## Ga4Sc2Y [I4/mmm, No. 139]
r2SCAN results
E above hull: 54 meV per atom
atomization energy per atom: 4.03 eV atom⁻¹
Fermi-level density of states: 0.65 per eV per atom
γ_band: 10.64 mJ/(mol K²)
D_calc: 5.45 g/cc